Computed values

Calculations on Cr1 Na2 O4 [No. 148] (+0.5% equibiaxial strain in (0001)) with HSE yield a computed smallest direct gap of 4.417 eV.
Calculations on orpiment (As2S3) (+1% equibiaxial strain in (010)) with r2SCAN+D3(BJ) yield a computed smallest direct gap of 2.414 eV. In experiments on unstrained As2S3 (phase not stated), the smallest direct gap is 2.9 eV (single crystal, optical absorption and reflectivity).
With HSE, we obtain for Cd1 O2 Rb2 [No. 72] a computed smallest direct gap of 2.612 eV.
With N12-SX, we obtain for Ag2 S4 Sn1 Sr1 [No. 23] (-2.4% [010] uniaxial strain, lateral dimensions fixed) a computed smallest direct gap of 1.829 eV.
Calculations on CsO [Cmce] (+2.25% uniaxial strain along [010]) with DD-r2SCANH+SOC yield a computed smallest direct gap of 4.806 eV.
With DD-r2SCANH, we obtain for C6H4BBrO2 [No. 15] (-0.75% equibiaxial strain in (001)) a computed smallest direct gap of 6.507 eV.
With r²SCAN, we obtain for In1 K1 S2 [No. 119] a computed smallest direct gap of 2.221 eV.
Calculations on Cl1 Cs1 F6 [No. 148] (+0.8% equibiaxial strain in (0001)) with r2SCAN+D3(BJ)-ATM yield a computed smallest direct gap of 3.701 eV.
Calculations on In1 Nb1 O4 [No. 14] with TASK yield a computed smallest direct gap of 2.977 eV.
Calculations on Ag6 O6 P2 S1 Se1 [No. 146] with HSE yield a computed smallest direct gap of 2.105 eV.
With HISS, we obtain for YLiS2 [P2/m] a computed smallest direct gap of 3.815 eV.
With GLLB-SC, we obtain for Ga1 In2 N3 [No. 164] (+1% equibiaxial strain in (0001)) a computed smallest direct gap of 1.087 eV.
Calculations on Al2 C2 Sr1 [No. 164] (+2.4% equibiaxial strain in (0001), other strain components zero) with HSE yield a computed smallest direct gap of 2.224 eV.
With GW (G₀W₀@r2SCAN), we obtain for ordered Ta0.25Nb0.75O2F [No. 25] a computed smallest direct gap of 3.539 eV.
Calculations on Ca1 La2 O6 Zr1 [No. 146] with WC yield a computed smallest direct gap of 4.512 eV.
Calculations on ordered Cd0.4Hg0.4Zn0.2S [No. 160] with GGA-PBEsol yield a computed smallest direct gap of 0.182 eV.